Calculated properties

r2SCAN+rVV10 run on O₄Sb₂Sr [C2/m] finished: electric field gradient (EFG) Vzz at strontium nuclei = 5.34 ×10²¹ V/m², quadrupole asymmetry parameter for strontium = 0.33, absolute value of the nuclear quadrupole coupling constant of strontium = 39.4 MHz, max. NQR freq. (Sr) = 6.50 MHz
r2SCAN+U run on LiTi2O4 [C2/m] finished: electric field gradient (EFG) Vzz at lithium nuclei = -0.119 ×10²¹ V/m², quadrupole asymmetry parameter for lithium = 0.97, absolute value of the nuclear quadrupole coupling constant of lithium = 0.115 MHz, max. NQR freq. (Li) = 0.066 MHz
DFT-r2SCAN run on Cu₃Zn [P6₃/mmc] finished: electric field gradient (EFG) Vzz at copper nuclei = 0.84 ×10²¹ V/m², quadrupole asymmetry parameter for copper = 0.85, absolute value of the nuclear quadrupole coupling constant of copper = 4.49 MHz, max. NQR freq. (Cu) = 2.50 MHz, electric field gradient (EFG) Vzz at zinc nuclei = -0.16 ×10²¹ V/m², quadrupole asymmetry parameter for zinc = 0.00
DFT-r2SCAN run on TbRhZn [Pnma] finished: electric field gradient (EFG) Vzz at rhodium nuclei = -8.04 ×10²¹ V/m², quadrupole asymmetry parameter for rhodium = 0.77, electric field gradient (EFG) Vzz at zinc nuclei = -2.35 ×10²¹ V/m², quadrupole asymmetry parameter for zinc = 0.37, absolute value of the nuclear quadrupole coupling constant of zinc = 6.94 MHz, max. NQR freq. (Zn) = 2.03 MHz
DFT-r2SCAN run on As₂LaNi [P4/nmm] finished: electric field gradient (EFG) Vzz at lanthanum nuclei = -4.91 ×10²¹ V/m², quadrupole asymmetry parameter for lanthanum = 0.00, absolute value of the nuclear quadrupole coupling constant of lanthanum = 24.4 MHz, max. NQR freq. (La) = 5.24 MHz, electric field gradient (EFG) Vzz at nickel nuclei = 2.01 ×10²¹ V/m², quadrupole asymmetry parameter for nickel = 0.00
DFT-r2SCAN run on La₂MgSn₈ [P4/mmm] finished: electric field gradient (EFG) Vzz at lanthanum nuclei = 2.51 ×10²¹ V/m², quadrupole asymmetry parameter for lanthanum = 0.00, absolute value of the nuclear quadrupole coupling constant of lanthanum = 12.5 MHz, max. NQR freq. (La) = 2.68 MHz, electric field gradient (EFG) Vzz at magnesium nuclei = 0.16 ×10²¹ V/m², quadrupole asymmetry parameter for magnesium = 0.00
DFT-r2SCAN run on LaZnGe [P-6m2] finished: electric field gradient (EFG) Vzz at lanthanum nuclei = 3.71 ×10²¹ V/m², quadrupole asymmetry parameter for lanthanum = 0.00, absolute value of the nuclear quadrupole coupling constant of lanthanum = 18.5 MHz, max. NQR freq. (La) = 3.96 MHz, electric field gradient (EFG) Vzz at zinc nuclei = 1.93 ×10²¹ V/m², quadrupole asymmetry parameter for zinc = 0.00
r2SCAN+U run on Nd2CuGe2O8 [Cm] finished: electric field gradient (EFG) Vzz at copper nuclei = -12.9 ×10²¹ V/m², quadrupole asymmetry parameter for copper = 0.18, absolute value of the nuclear quadrupole coupling constant of copper = 68.7 MHz, max. NQR freq. (Cu) = 34.6 MHz